Calculated properties

crystal; symmetry; functional; cell volume V [Å³]; number of atoms in the cell
Kr; Fm-3m; HSE06+D3; 218.3; 4